Computed values

formula & symmetry & method & lowest mode Grüneisen parameter among Γ-point phonons above 50 cm⁻¹ & mode Grüneisen parameter of the highest-frequency zone-center phonon & Raman pressure coefficient ∂ω/∂p (highest-frequency Raman line) [cm⁻¹ per GPa] & frequency shift per unit pressure of the highest Gamma-point phonon [cm⁻¹ per GPa] & highest zone-centre vibrational wavenumber excluding the longitudinal-optical (LO) shift [cm⁻¹] & bulk modulus B under hydrostatic conditions [GPa] \\
\hline
InGe$_{2}$Sb & I-42d & r2SCAN+rVV10 & -0.35 & 1.16 & 5.07 & 5.07 & 231 & 53 \\